At the HSE06 hybrid DFT level, vacancy-ordered double perovskite rubidium hexachlorozirconate shows a volume of the unit cell (Z = 4) of 1115 Å³ and a volume per atom of 30.96 Å³.
According to r2SCAN+rVV10, Sc2SeS2 (Fddd, #70) has a unit cell volume (80 atoms) of 1762 Å³.
At the LAK level, fcc Fe (Fm-3m) (remark: not the ground state; doubtful) shows a unit cell volume (4 atoms) of 51.80 Å³ and a volume per atom of 12.95 Å³.
At the GGA-PBE level, δ′-niobium(III) nitride (P6_3/mmc, #194) shows a unit cell volume of 43.75 Å³, a number of formula units Z of 2 and a volume per atom of 10.94 Å³.
At the r2SCAN meta-GGA level, AcZnTaO5 (C2/c, #15) shows a unit-cell volume (32 atoms) of 448.6 Å³.
At the r2SCAN meta-GGA level, CsIn5S8 (C2/m, #12) shows a cell volume V of 684.8 Å³ and a number of formula units Z of 2.
According to r2SCAN meta-GGA, K3SmSb2O6 (P-3m1, #164) has a cell volume V (Z = 1) of 231.4 Å³ and a volume per atom of 19.28 Å³.
According to r2SCAN meta-GGA, Ti2NbAlC2 (P3m1, #156) has a cell volume V of 155.3 Å³ and a number of formula units Z of 2.
According to r2SCAN+D3(BJ), Ca3Mg2Ag (P4/mmm, #123) has a unit-cell volume (Z = 1) of 169.7 Å³.
According to r2SCAN meta-GGA, Sc2CuAl (Amm2) has a conventional cell volume (8 atoms) of 151.9 Å³.
According to PET-OMat-S (machine-learned potential), SmCoSn (P4/nmm, #129) has a cell volume V (6 atoms) of 135.9 Å³ and a volume per atom of 22.65 Å³.
At the r2SCAN meta-GGA level, wolframite nickel tungsten oxide (remark: not the ground state) shows a cell volume (12 atoms) of 127.2 Å³.
At the LDA+U level, Mg2STe (P-4m2, #115) shows a volume of the unit cell (4 atoms) of 107.0 Å³ and a volume per atom of 26.75 Å³.
At the PBEsol0 level, RbCaSbCl6 (P312, #149) shows a volume of the conventional unit cell (9 atoms) of 299.1 Å³.
According to r2SCAN meta-GGA, In4NAs3 (P3m1, #156) has a conventional cell volume (Z = 1) of 200.3 Å³.
At the r2SCAN+rVV10 level, KCl3 (P-3c1) shows a volume of the unit cell (Z = 6) of 626.9 Å³.
At the PET-OMat-S (machine-learned potential) level, HgCdSSe (R3m, #160) shows a unit-cell volume (hexagonal axes) of 340.9 Å³, a number of atoms in the cell of 12 and a volume per atom of 28.41 Å³.
At the r2SCAN meta-GGA level, ScTiVH7 (Cmcm) shows a unit-cell volume (Z = 4) of 275.2 Å³ and a volume per atom of 6.880 Å³.
According to r2SCAN+rVV10, bismuth magnesium titanate (P2_1/c, #14) has a conventional cell volume (Z = 2) of 238.8 Å³.
According to GGA-PBEsol, Ti2Nb2C3 (C2/m, #12) has a volume of the conventional unit cell of 164.8 Å³ and a number of atoms in the cell of 14.
According to MACE-MPA-0+D3(BJ) (machine-learned potential), Mo3S4Se2 (Cm, #8) has a unit-cell volume of 333.8 Å³ and a number of formula units Z of 2.
At the r2SCAN meta-GGA level, U3CrSb5 (P6_3/mcm, #193) shows a unit-cell volume (Z = 2) of 460.1 Å³ and a volume per atom of 25.56 Å³.
According to r2SCAN meta-GGA, Zr5ZnSb3 (P63/mcm) has a unit cell volume (Z = 2) of 378.2 Å³ and a volume per atom of 21.01 Å³.
According to HSE06 hybrid DFT, PbCdSn2TeSe3 (Pmmm, #47) has a cell volume of 222.8 Å³ and a number of formula units Z of 1.